Computed values

VAuRb2S4 [#70]
functional: r2SCAN+rVV10
Rb 4p orbital occupancy per atom: 6.0
band center ε_4p − E_VBM of occupied Rb states: -11.05 eV
Au 5d orbital occupancy per atom: 9.4
band center ε_5d − E_VBM of occupied Au states: -4.21 eV
V 3d orbital occupancy per atom: 3.8
band center ε_3d − E_VBM of occupied V states: -2.98 eV